1. Fe3Co2Ni3 (space group #71): r²SCAN ρλ figure of merit along the worst transport axis 8.88 ×10⁻¹⁶ Ω m², current spin polarization 64 %
2. Ta4CoNi (space group #97): r²SCAN ρλ figure of merit along the worst transport axis 12.3 ×10⁻¹⁶ Ω m²
3. SrAl2Si2 (space group #164): r²SCAN ρλ figure of merit along the worst transport axis 315 ×10⁻¹⁶ Ω m²
4. Sr2PdAu3 (space group #25): r²SCAN ρλ figure of merit along the worst transport axis 32.2 ×10⁻¹⁶ Ω m²
5. CeNdN2 (space group R-3m): r²SCAN ρλ figure of merit along the worst transport axis 39.7 ×10⁻¹⁶ Ω m²
6. SrMnFeC2 (space group #119): r²SCAN ρλ figure of merit along the worst transport axis 88.8 ×10⁻¹⁶ Ω m², current spin polarization -61 %
7. Rh5IrB4 (space group #12): r²SCAN ρλ figure of merit along the worst transport axis 13.4 ×10⁻¹⁶ Ω m²
8. Ba2Au17 (space group #166): r²SCAN ρλ figure of merit along the worst transport axis 40.5 ×10⁻¹⁶ Ω m²
9. Sc4Au2O (space group I4/mmm): r²SCAN ρλ figure of merit along the worst transport axis 30.2 ×10⁻¹⁶ Ω m², current spin polarization -10 %
10. Ta5Al3B (space group P63/mcm): r²SCAN ρλ figure of merit along the worst transport axis 35.1 ×10⁻¹⁶ Ω m²
11. BaAgInSn2 (space group #107): r²SCAN ρλ figure of merit along the worst transport axis 31.2 ×10⁻¹⁶ Ω m²
12. Rh2AgSn4 (space group #166): r²SCAN ρλ figure of merit along the worst transport axis 35.1 ×10⁻¹⁶ Ω m²
13. Nb4BBi2 (space group I4/m): r²SCAN ρλ figure of merit along the worst transport axis 32.7 ×10⁻¹⁶ Ω m²
14. V12Fe3Ni (space group #47): r²SCAN ρλ figure of merit along the worst transport axis 14.6 ×10⁻¹⁶ Ω m², current spin polarization 8 %
15. PdGe2 (space group Pnnm): r²SCAN ρλ figure of merit along the worst transport axis 17.3 ×10⁻¹⁶ Ω m²
16. Am8Sb3O8 (space group #12): r²SCAN ρλ figure of merit along the worst transport axis 107 ×10⁻¹⁶ Ω m², current spin polarization -69 %
17. Sr3Pt3Zn2 (space group #63): r²SCAN ρλ figure of merit along the worst transport axis 43.1 ×10⁻¹⁶ Ω m²
18. FeRhGe2 (space group #26): r²SCAN ρλ figure of merit along the worst transport axis 47.4 ×10⁻¹⁶ Ω m²
19. Hf2ZnN (space group R-3m): r²SCAN ρλ figure of merit along the worst transport axis 22.5 ×10⁻¹⁶ Ω m²
20. Sc2NiPt (space group P4/mmm): r²SCAN ρλ figure of merit along the worst transport axis 8.21 ×10⁻¹⁶ Ω m²
21. ScMg8Au6 (space group #148): r²SCAN ρλ figure of merit along the worst transport axis 23.1 ×10⁻¹⁶ Ω m²
22. Nb2Ni3Si (space group #194): r²SCAN ρλ figure of merit along the worst transport axis 19.0 ×10⁻¹⁶ Ω m², current spin polarization 6 %
23. Y2Ni4Ga3 (space group #64): r²SCAN ρλ figure of merit along the worst transport axis 18.0 ×10⁻¹⁶ Ω m²
24. Hf3Ni2AuZn3 (space group #189): r²SCAN ρλ figure of merit along the worst transport axis 29.1 ×10⁻¹⁶ Ω m²
25. TiRhPd2 (space group P4/mmm): r²SCAN ρλ figure of merit along the worst transport axis 12.8 ×10⁻¹⁶ Ω m²
26. Ti5NiRh4 (space group #123): r²SCAN ρλ figure of merit along the worst transport axis 19.9 ×10⁻¹⁶ Ω m²
27. KCoOsP2 (space group #119): r²SCAN ρλ figure of merit along the worst transport axis 106 ×10⁻¹⁶ Ω m²
28. Pt5Sn (space group #155): r²SCAN ρλ figure of merit along the worst transport axis 12.5 ×10⁻¹⁶ Ω m²
29. Pd6Zn5Sb (space group #65): r²SCAN ρλ figure of merit along the worst transport axis 16.1 ×10⁻¹⁶ Ω m²
30. Fe14IrGa (space group #65): r²SCAN ρλ figure of merit along the worst transport axis 17.3 ×10⁻¹⁶ Ω m², current spin polarization 65 %
31. Y3Pt5 (space group Cmmm): r²SCAN ρλ figure of merit along the worst transport axis 21.0 ×10⁻¹⁶ Ω m²
32. EuOsRhSi2 (space group #119): r²SCAN ρλ figure of merit along the worst transport axis 17.9 ×10⁻¹⁶ Ω m², current spin polarization -21 %